Computed values

Sr2NiPt in R3m
functional: r2SCAN+rVV10
energy per unit area required to peel a layer from the bulk: 46.9 meV/Å²
E_exf: 181 meV per atom
N(EF) of the monolayer: 0.36 per eV per atom
single-layer work function Φ: 2.95 eV
monolayer total magnetic moment: 1.17 μB per formula unit

In3SeF7 in P3m1
functional: r2SCAN+rVV10
energy per unit area required to peel a layer from the bulk: 5.8 meV/Å²
E_exf: 21 meV per atom
interlayer binding energy for an energetically more favourable stacking: 10.3 meV/Å²
electrostatic potential step across the monolayer: 0.19 eV
monolayer thickness between outermost atomic centers: 2.88 Å

3R-Ta2CS2 in R-3m
functional: vdW-DF-cx
energy per unit area required to peel a layer from the bulk: 25.4 meV/Å²

RhSnS4 in C2/m
functional: r2SCAN+rVV10
energy per unit area required to peel a layer from the bulk: 26.6 meV/Å²
E_exf: 99 meV per atom
interlayer binding energy for an energetically more favourable stacking: 33.1 meV/Å²
N(EF) of the monolayer: 0.58 per eV per atom
single-layer work function Φ: 6.67 eV

gallium telluride in P6_3/mmc
functional: r2SCAN+rVV10
energy per unit area required to peel a layer from the bulk: 14.5 meV/Å²
E_exf: 52 meV per atom
monolayer ionization energy: 5.53 eV

GeB2O3F2 in P31m
functional: r2SCAN+rVV10
energy per unit area required to peel a layer from the bulk: 55.8 meV/Å²
E_exf: 118 meV per atom
exfoliation energy without layer relaxation: 85.5 meV/Å²
electrostatic potential step across the monolayer: 3.74 eV
monolayer thickness between outermost atomic centers: 2.96 Å

CrSb2S4Br in C2/m
functional: r2SCAN+rVV10
energy per unit area required to peel a layer from the bulk: 31.2 meV/Å²
E_exf: 162 meV per atom
monolayer ionization energy: 5.80 eV

palladium phosphide sulfide in Pbcn
functional: r2SCAN+rVV10
energy per unit area required to peel a layer from the bulk: 28.8 meV/Å²
E_exf: 78 meV per atom
monolayer ionization energy: 5.98 eV
monolayer electron affinity: 4.57 eV

aluminum monoselenide in P6_3/mmc
functional: r2SCAN+rVV10
energy per unit area required to peel a layer from the bulk: 14.4 meV/Å²
exfoliation energy without dispersion correction: 2.53 meV/Å²

AgScI4 in P2/m
functional: r2SCAN+rVV10
energy per unit area required to peel a layer from the bulk: 13.3 meV/Å²
E_exf: 68 meV per atom
monolayer ionization energy: 5.63 eV

stibioclaudetite (SbAsO3) in P2_1/c
functional: r2SCAN+D4
energy per unit area required to peel a layer from the bulk: 21.0 meV/Å²
single-layer E_vac − E_VBM (E_vac − EF for a metal): 6.246 eV
areal magnetization of an isolated monolayer: 0 μB per nm²
theoretical smallest direct bandgap minus fundamental bandgap of an isolated layer: 0.12 eV
theoretical bandgap difference ΔEg (isolated layer minus bulk crystal): 0.66 eV

BaSr3Pd in I4mm
functional: r2SCAN+rVV10
energy per unit area required to peel a layer from the bulk: 60.1 meV/Å²
E_exf: 449 meV per atom
electrostatic potential step across the monolayer: 0.18 eV
monolayer thickness between outermost atomic centers: 6.07 Å
single-layer strain on separation from the parent crystal: -3.2 %